[r2SCAN with HSE06's shift] amorphous B31H30Si26N13 at 1.733 g/cm³ (remark: a learned potential made the glass; this method failed a lab check: refractive index): refractive index at 633 nm = 2.643